Calculated properties

Compound & Space group & System & Functional & Result \\
\hline
rock-salt SrTe & - & at 600 K & r2SCAN+rVV10 & cubic anharmonic force as a percentage of the harmonic force at classical thermal displacements 27; four-phonon share of heat-carrying phonon scattering in per cent 25; tunnelling contribution as a percentage of thermal conductivity 2 \\
Na2MgGeO4 & P2/m & - & r2SCAN+U & volume 10 Å³ per atom \\
tetragonal LaIrCN & #129 & - & r2SCAN meta-GGA & unscreened Drude ħω_p 4.42 eV; minimum unscreened plasma energy over polarizations 4.24 eV; absorptance averaged over the solar spectrum in the opaque limit 60 %; daylight transmission at 10 nm thickness 49 %; width of the energy range where the principal components of Re ε differ in sign 0.00 eV; mean interband ε″ (800–2500 nm) 4.8 \\
tetragonal La₂Au₄SnGe₃ & #115 & - & r2SCAN meta-GGA & E_form -0.6 eV/atom \\
cubic Ho₂Fe₂O₇ & #227 & - & r2SCAN+U & Fe–O nearest-neighbor distance 1.94 Å; Ho–O nearest-neighbor distance 2.16 Å \\
cubic Cs₂KIrH₆ & #225 & - & r2SCAN meta-GGA & E_form -0.4 eV/atom \\
orthorhombic Sc₂Ni₂Pd₇Zn₇ & #65 & - & r2SCAN meta-GGA & bulk modulus B0 150 GPa \\
tetragonal Sr₂Cu₂TeSF₂ & #99 & - & r2SCAN meta-GGA & stiffness coefficient c11 129 GPa; stiffness coefficient c12 26.3 GPa; stiffness coefficient c13 47.8 GPa; stiffness coefficient c33 84.9 GPa; stiffness coefficient c44 26.4 GPa; stiffness coefficient c66 20.1 GPa \\